Computed values

MgHfPd2 [#225] by AM05 → unit-cell volume 266.1 Å³, number of formula units Z 4
CoPt2Ni9 [#164] by HSE06 hybrid DFT → cell volume (Z = 1) 147.1 Å³, volume per atom 12.26 Å³
Sr3Ag3In8 [#71] by r2SCAN+rVV10 → conventional cell volume 709.0 Å³, number of formula units Z 2
Sb2Te3 [#166] by PET-OMat-S+D3(BJ) (machine-learned potential) → volume of the conventional unit cell (hexagonal axes) 479.5 Å³, number of atoms in the cell 15
MgO [Fm-3m] by DFT-LDA → volume of the conventional unit cell 73.80 Å³, number of atoms in the cell 8
Pd2NiGa [#123] by r2SCAN meta-GGA → unit cell volume (Z = 1) 54.27 Å³
BaDy2NiO5 [Immm] by MACE-MPA-0 (machine-learned potential) → cell volume (Z = 2) 251.7 Å³
RhTi4Al5 [P4/mmm] by DFT (PBEsol) → cell volume 153.5 Å³, number of atoms in the cell 10